DFT results

* monoclinic Ge3 S2 Se1 (P2_1/m): r2SCAN+rVV10 conventional cell volume (Z = 2) 260.5 Å³
* tetragonal Al1 Cu2 In1 S4 (I-4): HSE06 conventional cell volume 321.3 Å³, number of atoms in the cell 16